Q: What does r²SCAN+rVV10 with HSE06 band edges give for P-4m2 HgCdTe2(100) [zincblende (110)] on P21/c La2SiO5(010)?
A: The barrier height for holes going from the film to the substrate is 3.04 eV and the barrier height for electrons going from the substrate to the film is -2.77 eV.

Task: estimate the r²SCAN+rVV10 with HSE06 band edges result for Ia-3 Y2O3(110) on Pca21 ZrO2(110).
Answer: barrier height for holes going from the film to the substrate -0.29 eV and barrier height for electrons going from the substrate to the film -0.12 eV

Task: estimate the r²SCAN+rVV10 with HSE06 band edges result for Fd-3m MgAl2O4(110) on P31c Si3N4(10-10).
Answer: barrier height for holes going from the film to the substrate -1.70 eV and barrier height for electrons going from the substrate to the film -0.57 eV

Task: estimate the r²SCAN+rVV10 with HSE06 band edges result for a film of BaAl2O4(0001) [P6_322] on MnTiO3(0001) [R-3].
Answer: barrier height for holes going from the film to the substrate -1.35 eV and barrier height for electrons going from the substrate to the film 0.927 eV

Q: What does r²SCAN+rVV10 with HSE06 band edges give for a film of ZnTe(110) [F-43m] on BaCl2(100) [Pnma]?
A: The barrier height for holes going from the film to the substrate is 3.48 eV and the barrier height for electrons going from the substrate to the film is -0.74 eV.

Q: What does r²SCAN+rVV10 with HSE06 band edges give for a film of PbF2(110) [Fm-3m] on Co3O4(110) [Fd-3m]?
A: The barrier height for holes going from the film to the substrate is -1.43 eV.

Task: estimate the r²SCAN+rVV10 with dielectric-dependent hybrid r²SCAN band edges result for a film of AlInAs2(100) [P-4m2] [zincblende (110)] on AgInS2(110) [I-42d], coincidence cell 2 (remark: not checked against measurements).
Answer: barrier height for holes going from the film to the substrate 0.98 eV and barrier height for electrons going from the substrate to the film 0.81 eV

Q: What does r²SCAN+rVV10 with HSE06 band edges give for a film of Si(111) [Fd-3m] on RuSi(100) [P2_13], coincidence cell 2?
A: The barrier height for holes going from the film to the substrate is -0.578 eV and the barrier height for electrons going from the substrate to the film is -0.159 eV.

Q: What does r²SCAN+rVV10 with HSE06 band edges give for a film of RbNdO2(0001) [R-3m] on WSe2(0001) [P6_3/mmc] (remark: 4f levels left out)?
A: The barrier height for holes going from the film to the substrate is 0.231 eV and the barrier height for electrons going from the substrate to the film is 3.60 eV.

Task: estimate the r²SCAN+rVV10 with HSE06 band edges result for a film of MgO2H2(0001) [P-3m1] on InP(111)B [F-43m].
Answer: barrier height for holes going from the film to the substrate -3.56 eV and barrier height for electrons going from the substrate to the film 1.60 eV

Task: estimate the r²SCAN+rVV10 with HSE06 band edges result for a film of TeO2(100) [P4_12_12] on ScTaO4(010) [P2/c].
Answer: barrier height for holes going from the film to the substrate 1.06 eV and barrier height for electrons going from the substrate to the film -0.60 eV

Task: estimate the r²SCAN+rVV10 with HSE06 band edges result for a film of GaGeTe(0001) [R-3m] on Tm2O2S(0001) [P-3m1] (remark: 4f levels left out).
Answer: barrier height for holes going from the film to the substrate 1.08 eV and barrier height for electrons going from the substrate to the film -2.25 eV